At the r²SCAN level, HfFe5 (F-43m) (biaxially strained by +2% in the (001) plane) shows an average DOS within approximately ±0.2 eV of the Fermi level of 0.365 states/eV per atom, a spin polarisation of the electronic states near the Fermi level of -21.30 %, a maximum site-projected spin moment of 3.073 μB, a local orbital moment on the most magnetic species of 0.044 μB, an energy relative to the unstrained structure of 9.401 meV per atom and a mean in-plane normal stress in the tension-positive convention of 5.419 GPa.
At the optB88-vdW level, LaPtPb2Si (I4mm) ([110] axis strained uniaxially by +2.4%) shows an average DOS within approximately ±0.2 eV of the Fermi level of 0.380 states/eV per atom, an energy relative to the unstrained structure of 2.192 meV per atom and a uniaxial stress (+ tensile, − compressive) of 1.056 GPa.
At the AM05 level, Mg4RhPd (P4/mmm) shows an average DOS within approximately ±0.2 eV of the Fermi level of 0.356 states/eV per atom.
According to HSE06, Al3BN2P2 (P3m1) has an average DOS within approximately ±0.2 eV of the Fermi level of 0.018 states/eV per atom.
According to PBEsol, In3Al2As4Sb (R3m) (constrained to the Ga3Al2As4Sb lattice) has an average DOS within approximately ±0.2 eV of the Fermi level of 0.068 states/eV per atom.
At the r²SCAN level, ZrTiCu (Imma) shows an average DOS within approximately ±0.2 eV of the Fermi level of 1.467 states/eV per atom, an unscreened plasma energy averaged over polarisation directions of 3.385 eV and an orientation-averaged ρλ product of 11.02 10⁻¹⁶ Ω m².
According to OFR2, PtCo3Ag3Cu (P-4m2) has an average DOS within approximately ±0.2 eV of the Fermi level of 0.742 states/eV per atom, a spin polarisation of the electronic states near the Fermi level of -62.09 % and a maximum site-projected spin moment of 1.853 μB.
At the HSE06 level, a (001) slab of MoRu6 (thickness ≈ 12 Å, indexed as {210} in the underlying cubic cell) shows an average DOS within approximately ±0.2 eV of the Fermi level of 0.808 states/eV per atom.
According to PBEsol, a (110) slab of Pd3Te2 (Cmcm) (7.4 Å thin film) has an average DOS within approximately ±0.2 eV of the Fermi level of 0.423 states/eV per atom.
According to HSE06, V5Mo2 (I4/mmm) has an average DOS within approximately ±0.2 eV of the Fermi level of 0.913 states/eV per atom.
At the AM05 level, LaZn2GaAl (Imm2) ((001) plane strained biaxially by +1%, remaining dimensions unchanged) shows an average DOS within approximately ±0.2 eV of the Fermi level of 0.299 states/eV per atom.
At the r²SCAN level, NiGe (P213) (+2% uniaxial deformation along [111], cell otherwise fixed) (remark: doubtful: the average over energy may be far from the value at the Fermi level itself, and can even change the other way) shows an average DOS within approximately ±0.2 eV of the Fermi level of 0.395 states/eV per atom.
According to GFN1-xTB (tight binding), NbMoSSe3 (P3m1) (remark: doubtful: it relaxed to a cell whose proportions differ from the given one's by over 8%) has an average DOS within approximately ±0.2 eV of the Fermi level of 0.831 states/eV per atom.
According to HSE06, TiRhAl5 (P4/mmm) (remark: doubtful: the k-mesh, or the interpolation on it, may be too coarse) has an average DOS within approximately ±0.2 eV of the Fermi level of 0.283 states/eV per atom.
According to r2SCAN-L, Mg2PtSi (P63/mmc) has an average DOS within approximately ±0.2 eV of the Fermi level of 0.243 states/eV per atom.
At the rMS-RPBEl level, TiRhCuGa (F-43m) (+1.2% biaxial strain in the (111) plane) shows an average DOS within approximately ±0.2 eV of the Fermi level of 0.751 states/eV per atom, a mean Fermi speed of 3.089 10⁵ m/s, an energy relative to the unstrained structure of 3.188 meV per atom and a mean in-plane normal stress in the tension-positive convention of 3.350 GPa.
According to PBEsol, Ti4ZnInO2 (P-6m2) ((10-10) plane strained biaxially by +2.4%, remaining dimensions unchanged) has an average DOS within approximately ±0.2 eV of the Fermi level of 0.685 states/eV per atom, an energy relative to the unstrained structure of 15.86 meV per atom and a mean in-plane normal stress in the tension-positive convention of 7.429 GPa.
At the HSE12 level, InCu2Sn4 (R-3m) ((11-20) plane strained biaxially by +2%, remaining dimensions unchanged) shows an average DOS within approximately ±0.2 eV of the Fermi level of 0.324 states/eV per atom, an energy relative to the unstrained structure of 7.034 meV per atom and a mean in-plane normal stress in the tension-positive convention of 2.172 GPa.
According to r2SCAN+rVV10, CrRh3 (Pm-3m) has an average DOS within approximately ±0.2 eV of the Fermi level of 0.961 states/eV per atom, a mean Fermi speed of 5.167 10⁵ m/s, a spin polarisation of the electronic states near the Fermi level of 23.34 % and a maximum site-projected spin moment of 2.752 μB.
At the AM05 level, ZrNiPdSi2 (I-4m2) shows an average DOS within approximately ±0.2 eV of the Fermi level of 0.602 states/eV per atom.
At the HSE06+D3(BJ) level, Nb2TiSe6 (C2/m) shows an average DOS within approximately ±0.2 eV of the Fermi level of 0.462 states/eV per atom.
According to HISS, Pb2SiC (R3m) (at a pressure of 1.5 GPa) has an average DOS within approximately ±0.2 eV of the Fermi level of 0.218 states/eV per atom.
According to r²SCAN, WMo3VC5 (Amm2) ([001] axis strained uniaxially by -2%) has an average DOS within approximately ±0.2 eV of the Fermi level of 0.360 states/eV per atom, an energy relative to the unstrained structure of 6.360 meV per atom and a uniaxial stress (+ tensile, − compressive) of -10.09 GPa.
At the LDA level, Pd2NiSi4 (C2/m) shows an average DOS within approximately ±0.2 eV of the Fermi level of 0.340 states/eV per atom.